First-principles data

Stillinger-Weber (force field) run on CdHg4Se5 (I-4m2) finished: unit cell volume = 561.1 Å³, number of formula units Z = 2
vdW-DF2 run on Cu2TeI2Br4 (P-1) finished: unit cell volume = 315.6 Å³, number of formula units Z = 1
DFT-r2SCAN run on MgSc2Se3 (Immm) finished: volume of the unit cell = 245.2 Å³, number of formula units Z = 2, volume per atom = 20.43 Å³
DFT-r2SCAN run on HoLiSe2 (R-3m) finished: unit cell volume (hexagonal axes) = 274.6 Å³, number of formula units Z = 3
DFT-r2SCAN run on Li8Pb3 (R-3m) finished: conventional cell volume (hexagonal axes) = 623.7 Å³, number of atoms in the cell = 33, volume per atom = 18.90 Å³
DFT-PBEsol run on Na2CdS2 (P3m1) finished: unit cell volume = 109.2 Å³, number of atoms in the cell = 5
DFT-r2SCAN run on In3GaN4 (Cc) finished: unit cell volume = 463.8 Å³, number of formula units Z = 4
MACE-MPA-0 (machine-learned potential) run on InRu2Ta (Fm-3m) finished: unit-cell volume (Z = 4) = 257.2 Å³, volume per atom = 16.08 Å³
r2SCAN+SOC run on SiTiZr (Fmmm) finished: unit-cell volume (Z = 8) = 416.7 Å³
r2SCAN+rVV10 run on C7H19CoN12 (P-1) finished: volume of the unit cell (Z = 2) = 656.0 Å³
revPBE+D3 run on CoF2 (P42/mnm) (remark: D3 may have made this false) finished: unit cell volume = 72.18 Å³, number of atoms in the cell = 6
DFT-r2SCAN run on C9La7Os4 (C2/m) finished: conventional cell volume = 732.0 Å³, number of atoms in the cell = 40
r2SCAN+rVV10 run on AmBr3Tl (Cmcm) finished: conventional cell volume (20 atoms) = 675.6 Å³
PET-OMat-S (machine-learned potential) run on Ru2GeSi (P21) finished: conventional cell volume = 111.6 Å³, number of formula units Z = 2
DFT-HSE06 run on Cl5Cs2NbSe (I4mm) finished: conventional cell volume = 606.1 Å³, number of atoms in the cell = 18
TPSS run on SnSi7 (P-43m) finished: cell volume = 175.2 Å³, number of formula units Z = 1
PET-MAD-S 1.6 (machine-learned potential) run on CuAu3Ag2In4Sn2 (Pmm2) finished: cell volume = 267.1 Å³, number of atoms in the cell = 12
PET-OMat-S (machine-learned potential) run on Ru8V (I4/mmm) finished: unit cell volume (Z = 2) = 248.3 Å³, volume per atom = 13.80 Å³
revPBE0+SOC run on ordered CuGaSe0.5Te1.5 (C2) finished: volume of the conventional unit cell (16 atoms) = 427.5 Å³
DFT-r2SCAN run on C2Mn3N (P-6m2) finished: unit cell volume = 49.62 Å³, number of formula units Z = 1
DFT-r2SCAN run on Hf3Pb4Y4Zr (C2/m) finished: unit cell volume = 636.9 Å³, number of formula units Z = 2
DFT-PBEsol run on ordered Hg0.4Mg0.6S0.2Se0.8 (Cm) finished: unit cell volume (20 atoms) = 530.9 Å³
DFT-r2SCAN run on EuSi6 (Cmcm) finished: conventional cell volume = 527.2 Å³, number of formula units Z = 4
r2SCAN+U run on F6NiPt (R-3) finished: unit cell volume (hexagonal axes) = 287.0 Å³, number of formula units Z = 3
DFT-r2SCAN run on Ba2Ge3Pt (Imm2) finished: unit cell volume (Z = 2) = 320.5 Å³
MACE-MPA-0 (machine-learned potential) run on PbSb2O6 (P-31m) finished: volume of the conventional unit cell (9 atoms) = 137.6 Å³
DFT-r2SCAN run on BeSeTeZn (P3m1) finished: unit-cell volume (Z = 3) = 273.5 Å³
DFT (LDA) run on hcp yttrium finished: cell volume = 60.14 Å³, number of atoms in the cell = 2, volume per atom = 30.07 Å³
DFT-r2SCAN run on Hf27N54TaZr26 (P-1) finished: unit-cell volume (108 atoms) = 1275 Å³, volume per atom = 11.81 Å³
DFT-HSE06 run on BeBiNa (P6_3/mmc) finished: unit-cell volume (Z = 2) = 148.2 Å³, volume per atom = 24.70 Å³
DFT-r2SCAN run on Ba3ZnNb2O9 (P-3m1) finished: volume of the unit cell = 206.5 Å³, number of atoms in the cell = 15
DFT (LDA) run on SeTeZn2 (R3m) finished: unit cell volume (hexagonal axes) = 299.7 Å³, number of formula units Z = 3, volume per atom = 24.97 Å³